First-principles data

AuCu (space group #74) was studied in DFT (r2SCAN), where its unscreened plasma energy of free electrons equals 7.53 eV, its least unscreened plasma energy over polarisations equals 7.43 eV, its plasmonic quality −ε1/ε2 at 633 nm equals 1.2, its sunlight absorbed by an opaque piece equals 22 %, its daylight through a 10 nm film equals 41 % and its width of hyperbolic range equals 0.00 eV.

Within r2SCAN+rVV10, a TiPtGe(110)/Cu3VS4(110) junction is found to have a work of separation of 1.72 J/m², a shortest distance across of 2.28 Å and an interface dipole of -1.74 eV.

As2Ca2Zn (space group #36) (temp. 300 K) was studied in DFT (r2SCAN), where its median free path (heat carriers) equals 21 nm, its median speed (heat carriers) equals 2.4 km/s and its median lifetime (heat carriers) equals 8.0 ps.

Within DFT (r2SCAN), FO4PSn (space group #62) is found to have an energy above hull of 0.0 meV/atom, a cohesive energy of 4.99 eV/atom, a density of 4.31 g/cm³ and a formation energy with spin-orbit coupling of -2.287 eV/atom.